crystal  symmetry  method  result
Mn2FeAlO6  P1  r2SCAN+U  saturation magnetization 0.36 T
CePuBr6  No. 12  r2SCAN+rVV10  saturation magnetization 0.24 T
Ce2EuSi2S8  No. 9  r2SCAN meta-GGA  saturation magnetization 0.33 T
Li4BaYb2As4  Immm  r2SCAN meta-GGA  saturation magnetization 0.018 T; spin polarization P at the Fermi energy -88 %
V2Ni3Rh4  No. 12  r2SCAN meta-GGA  saturation magnetization 0.14 T; spin polarization P at the Fermi energy -28 %
La2Zn3Ge  Fmmm  r2SCAN meta-GGA  saturation magnetization 0.071 T; spin polarization P at the Fermi energy 34 %
RhSn4S8  No. 166  r2SCAN meta-GGA  saturation magnetization 0.026 T; spin polarization P at the Fermi energy 11 %
MnIr2Ga4  No. 166  r2SCAN meta-GGA  saturation magnetization 0.38 T; spin polarization P at the Fermi energy -28 %
Sc11Pt4In9  No. 65  r2SCAN meta-GGA  saturation magnetization 0.016 T; spin polarization P at the Fermi energy 1 %
FePd6Pt2  No. 136  r2SCAN meta-GGA  saturation magnetization 0.56 T; spin polarization P at the Fermi energy -39 %